ZrNi5Pt3 (Imm2) by EAM (force field) -> unit cell volume (Z = 2) 235.9 Å³
LiInF4 (Pbcn) by DFT-r2SCAN -> volume of the unit cell (Z = 4) 276.7 Å³
MgRuSi (I4mm) by DFT-r2SCAN -> volume of the unit cell (6 atoms) 87.30 Å³
Cd2Sc3InO8 (R-3m) by MACE-MPA-0+D3(BJ) (machine-learned potential) -> unit cell volume (hexagonal axes) 561.1 Å³, number of formula units Z 3
ZrSnSe2Te2 (P-3m1) by rev-vdW-DF2 -> unit-cell volume 167.7 Å³, number of atoms in the cell 6, volume per atom 27.95 Å³
Sn7Si5 (P3m1) by DFT-PBE -> unit cell volume 351.8 Å³, number of formula units Z 1
Mo2O3F (P21) by DFT-r2SCAN -> unit cell volume 139.2 Å³, number of atoms in the cell 12, volume per atom 11.60 Å³
NbW2Si6 (Fmmm) by CHGNet 0.3.0 (machine-learned potential) -> unit cell volume (Z = 4) 506.8 Å³